First-principles data

When SnSi3 (space group R3m) is calculated with HSE06, the volume is 23.5 Å³/atom.